We ran DFT (r2SCAN) on interstitial O next to interstitial O in bixbyite In2O3 (space group Ia-3) and found that its complex binding energy ((O_{i}-O_{i})⁺² from O_{i}⁺¹ + O_{i}⁺¹, energy cost of separating the pair) is 0.08 eV, its complex binding energy ((O_{i}-O_{i})⁺¹ from O_{i}⁰ + O_{i}⁺¹, energy cost of separating the pair) is 0.43 eV, its complex binding energy ((O_{i}-O_{i})⁰ from O_{i}⁰ + O_{i}⁰, energy cost of separating the pair) is 0.17 eV and its complex binding energy ((O_{i}-O_{i})⁻² from O_{i}⁻² + O_{i}⁰, energy cost of separating the pair) is 0.33 eV.
When Sn7Ti3O20 (space group Cmmm, #65) is calculated with DD-r²SCANH with spin-orbit coupling, the calculated band gap is 4.4 eV.
When Zr6VBi2 (space group P-62m) is calculated with DFT (r2SCAN), the average QTAIM charge of Zr is 0.83 e, the average QTAIM charge of V is -1.62 e and the average QTAIM charge of Bi is -1.69 e.
When Zn2CaBaGe2 (space group P-3m1, #164) is calculated with DFT (r2SCAN) (remark: metallic, and in good metals electrons carry most of the heat), the K/G is 1.31, the longitudinal wave speed c_L is 4.44 km/s, the transverse sound velocity is 2.73 km/s, the mean sound velocity v_m is 3.01 km/s, the Debye characteristic temperature is 309 K and the glass limit of κ_lat is 0.65 W/m-K.
We ran DFT (r2SCAN) on Sn2NbTi3 (space group Cmmm, #65) and found that its ρλ product along the least favorable axis is 23.9 ×10⁻¹⁶ Ω m² and its transport spin polarization P_t is 28 %.
We ran HSE06 with spin–orbit coupling on electrons in TaN (space group P-62m) and found that its S at carrier concentration 1e+18 cm⁻³ and T = 600 K is -1 μV/K, its S at carrier concentration 1e+19 cm⁻³ and T = 600 K is -1 μV/K, its S at carrier concentration 1e+20 cm⁻³ and T = 600 K is -1 μV/K and its S at carrier concentration 1e+21 cm⁻³ and T = 600 K is -3 μV/K.
We ran hybrid DFT (HSE06) on KSbTe2 (space group P4mm, #99) and found that its formation enthalpy is -0.5 eV per atom.
We ran DFT (r2SCAN) on CsCl-type AlPd and found that its mean energy for a set of vacant lattice sites is 0.77 eV.
When Ta2ZnN4 (space group P212121, #19) is calculated with DFT (r2SCAN), the formation enthalpy is -1.0 eV per atom.
We ran r²SCAN+U+rVV10 on the (111) surface of LuCuO3 (space group Pnma) (remark: may be polar) and found that its γ_surf is 1.8 J/m².
When Bi4Te5Se (space group C2/m, #12) is calculated with r²SCAN+rVV10, the shear modulus is 18 GPa and the Young's modulus of elasticity is 46 GPa.
When O on F's site in NaVO2F2 (space group P21) (site 2a at 0.12 1.0 0.89, in the growth that favours it most) is calculated with r²SCAN with HSE06 band edges, the energy of defect formation with the Fermi level at the gap centre is 1.41 eV.
When the (111) surface of Cr3Rh (space group Pm-3n) (ending in half a plane of Rh over 3 Cr) is calculated with DFT (r2SCAN), the half the trace of the surface stress tensor (tensile positive) is 0.4 N/m.
When AlPt2MgLi4 (space group P-4m2, #115) is calculated with DFT (r2SCAN), the unscreened plasma frequency is 5.65 eV, the Fermi-surface rms average of v_F is 7.75 ×10⁵ m/s, the ρ·λ is 12.6 ×10⁻¹⁶ Ω m², the smallest principal plasma frequency is 5.03 eV, the maximum plasma energy ħω_p is 5.93 eV and the ρλ product along the best axis is 11.5 ×10⁻¹⁶ Ω m².
When RhRbCs2F6 (space group R-3, #148) is calculated with DFT (LDA), the calculated band gap is 2.2 eV.
We ran DFT (LDA) on SnCsF2Br (space group Cm, #8) (under uniaxial strain of -1.5% in the [010] direction) and found that its calculated smallest valence-to-conduction band gap at the same k-point is 2.849 eV.